First-principles data

When Co2NiGa (P4/mmm) (spins 90° spiral) is calculated with GGA-PBEsol, the magnetic moment is 0.0 μB/atom.
We ran r2SCAN meta-GGA on AlCr2TiN4 (P3m1) and found that its heat of formation is -1.2 eV/atom.
We ran r2SCAN meta-GGA on GaAg₂Mg₃ (P4/mmm, #123) and found that its number of 4d electrons per silver atom in filled states is 9.9, its occupied Ag 4d band center relative to the Fermi level is -5.43 eV, its number of 4s electrons per gallium atom in filled states is 1.6, its occupied Ga 4s band center relative to the Fermi level is -6.14 eV, its number of 4p electrons per gallium atom in filled states is 3.1 and its occupied Ga 4p band center relative to the Fermi level is -2.96 eV.
When PdGe(001)/Ge(111) interface with Ga substituted for Ge (1.2×10¹⁴/cm²) is calculated with HSE06 hybrid DFT (remark: a coarse k-mesh; an idealized interface; the same calculation in r2SCAN failed its lab check), the Schottky barrier height change for electrons relative to the clean interface is -0.02 eV.